First-principles data

Crystal & Symmetry & Theory & Result \\
\hline
HfAlSi & Fdd2, no. 43 & r2SCAN+SOC & unit cell volume 411.8 Å³; number of atoms in the cell 24 \\
WFe3Si2 & P4/mmm & DFT (PBEsol) & unit cell volume (6 atoms) 66.10 Å³ \\
TiSi$_2$O$_6$ & C222, no. 21 & rigid-ion Morse (force field) & unit cell volume (Z = 2) 279.3 Å³ \\
Co$_3$NiSi$_4$ & R3, no. 146 & PET-OMat-S (machine-learned potential) & unit cell volume (hexagonal axes, Z = 3) 262.9 Å³ \\